DFT results

Compound & Symmetry & Functional & Remark & Result \\
\hline
Ru$_3$Cu & #25 & r²SCAN & - & volume of the unit cell (Z = 1) 52.78 Å³ \\
Mn$_2$Ga$_2$Ge & #164 & AM05 & - & volume of the unit cell 71.60 Å³; number of atoms in the cell 5 \\
ZrWC & P3m1 & GGA-PBE & - & volume of the unit cell 43.34 Å³; number of atoms in the cell 3 \\
bowieite (Rh$_2$S$_3$) & - & r²SCAN & - & volume of the unit cell 315.0 Å³; number of formula units Z 4; volume per atom 15.75 Å³ \\
K3SmAs2S8 & #15 & r²SCAN0 & - & volume of the unit cell (56 atoms) 1572 Å³ \\
UNi4Zn & F-43m & r²SCAN & - & volume of the unit cell 319.2 Å³; number of formula units Z 4 \\
Pt2CuAl & P4/mmm & r²SCAN & - & volume of the unit cell 55.05 Å³; number of atoms in the cell 4 \\
TiSn$_7$O$_{16}$ & #69 & HSE & - & volume of the unit cell 1134 Å³; number of atoms in the cell 96 \\
BaLaDyMgSe2S3 & Cmc21 & GGA-PBE & - & volume of the unit cell (Z = 4) 935.3 Å³ \\
wurtzite BP & - & GGA-PBEsol & - & volume of the unit cell (Z = 2) 46.20 Å³ \\
CdGe$_2$ & #166 & r²SCAN-L & - & volume of the unit cell (hexagonal axes) 205.6 Å³; number of atoms in the cell 9 \\
K$_4$V$_2$O$_5$Se$_2$ & #12 & r²SCAN & - & volume of the unit cell 572.5 Å³; number of atoms in the cell 26 \\
corderoite (Hg$_3$S$_2$Cl$_2$) & #199 & GGA-PBE & - & volume of the unit cell (Z = 4) 779.2 Å³; volume per atom 27.83 Å³ \\
SrCaCuSb & #119 & HSE & - & volume of the unit cell (Z = 2) 226.1 Å³; volume per atom 28.26 Å³ \\
Dy$_6$Ni$_{16}$Si$_7$ & #225 & r²SCAN & - & volume of the unit cell (116 atoms) 1587 Å³; volume per atom 13.68 Å³ \\
SiGe & #51 & GFN1-xTB (tight binding) & - & volume of the unit cell (4 atoms) 92.40 Å³ \\
Hf$_4$ZrCN$_4$ & #160 & PET-OMat-S (machine-learned potential) & - & volume of the unit cell (hexagonal axes) 358.5 Å³; number of atoms in the cell 30; volume per atom 11.95 Å³ \\
Ga$_2$GeSe & #115 & r²SCAN & - & volume of the unit cell (Z = 1) 95.12 Å³; volume per atom 23.78 Å³ \\
Nd$_2$O$_2$Te & #139 & GGA-PBE & - & volume of the unit cell 216.0 Å³; number of formula units Z 2 \\
Hf$_3$Si$_2$ & #127 & r²SCAN+rVV10 & - & volume of the unit cell 177.9 Å³; number of formula units Z 2 \\
NiCr2S4 & I41/amd & r²SCAN+rVV10 & - & volume of the unit cell 465.4 Å³; number of atoms in the cell 28 \\
PdAuIn & #166 & r²SCAN & - & volume of the unit cell (hexagonal axes, Z = 6) 350.4 Å³ \\
AuTa & #123 & CHGNet 0.3.0 (machine-learned potential) & - & volume of the unit cell (Z = 1) 35.40 Å³ \\
Mo$_3$MnAl$_2$C$_2$ & #156 & GGA-PBEsol & - & volume of the unit cell (8 atoms) 99.94 Å³ \\
Ta$_2$Au$_6$Al & #12 & r²SCAN & - & volume of the unit cell (18 atoms) 306.7 Å³ \\
CdZnSe2 & P-4m2 & LDA & - & volume of the unit cell 96.77 Å³; number of atoms in the cell 4; volume per atom 24.19 Å³ \\
Mg$_2$SiGe$_2$ & #8 & PET-OMat-S (machine-learned potential) & doubtful: it relaxed to a cell whose proportions differ from the given one's by over 8% & volume of the unit cell (20 atoms) 431.0 Å³ \\
Y$_2$Au$_5$P$_2$ & #123 & GGA-PBEsol & - & volume of the unit cell (Z = 1) 167.6 Å³ \\
MoF$_5$ & #12 & SCAN & - & volume of the unit cell (48 atoms) 679.7 Å³ \\
Ir$_4$Co & #87 & GGA-PBEsol & - & volume of the unit cell 133.9 Å³; number of formula units Z 2; volume per atom 13.39 Å³ \\
PdAu & #129 & GGA-PBE & - & volume of the unit cell 66.47 Å³; number of formula units Z 2; volume per atom 16.62 Å³ \\
Sc$_2$InGa$_2$N$_5$ & #12 & r²SCAN & - & volume of the unit cell 217.8 Å³; number of formula units Z 2 \\